When SrGaTeO5 (C2/c, no. 15) is calculated with DFT-r2SCAN, the resistivity times mean free path along worst axis is 313 ×10⁻¹⁶ Ω m².

We ran DFT-r2SCAN on La3Pt5Si (Imma, no. 74) and found that its resistivity times mean free path along worst axis is 33.2 ×10⁻¹⁶ Ω m².

When YPd6Cu5 (Cmmm, no. 65) is calculated with DFT-r2SCAN, the resistivity times mean free path along worst axis is 21.6 ×10⁻¹⁶ Ω m².

When NpC (R-3m, no. 166) is calculated with DFT-r2SCAN, the resistivity times mean free path along worst axis is 16.2 ×10⁻¹⁶ Ω m² and the spin polarisation of current is 1 %.

When CoRh2Se2 (Ibam, no. 72) is calculated with DFT-r2SCAN, the resistivity times mean free path along worst axis is 55.6 ×10⁻¹⁶ Ω m².

When NbAl (Cmmm) is calculated with DFT-r2SCAN, the resistivity times mean free path along worst axis is 14.6 ×10⁻¹⁶ Ω m².

We ran DFT-r2SCAN on Sr2Rh2Cu (Immm, no. 71) and found that its resistivity times mean free path along worst axis is 58.5 ×10⁻¹⁶ Ω m².

When Sc2Zn2Ga3 (Cmcm) is calculated with DFT-r2SCAN, the resistivity times mean free path along worst axis is 43.0 ×10⁻¹⁶ Ω m².

We ran DFT-r2SCAN on Y2RhPtAl4 (Amm2) and found that its resistivity times mean free path along worst axis is 22.4 ×10⁻¹⁶ Ω m².

We ran DFT-r2SCAN on Sr2Pd9Al16 (Immm, no. 71) and found that its resistivity times mean free path along worst axis is 50.2 ×10⁻¹⁶ Ω m².

When Sc3MgCu2 (P4/mmm) is calculated with DFT-r2SCAN, the resistivity times mean free path along worst axis is 15.8 ×10⁻¹⁶ Ω m².

When LaCH (C2/m) is calculated with DFT-r2SCAN, the resistivity times mean free path along worst axis is 46.2 ×10⁻¹⁶ Ω m².

When marcasite-type PtBi2 is calculated with r²SCAN+rVV10, the resistivity times mean free path along worst axis is 19.8 ×10⁻¹⁶ Ω m².

We ran DFT-r2SCAN on MgIr2Ge (P4/mmm, no. 123) and found that its resistivity times mean free path along worst axis is 25.6 ×10⁻¹⁶ Ω m².

When Sc3Co (Immm, no. 71) is calculated with DFT-r2SCAN, the resistivity times mean free path along worst axis is 18.0 ×10⁻¹⁶ Ω m² and the spin polarisation of current is 12 %.

We ran DFT-r2SCAN on TaFePt2 (P4/mmm, no. 123) and found that its resistivity times mean free path along worst axis is 20.0 ×10⁻¹⁶ Ω m².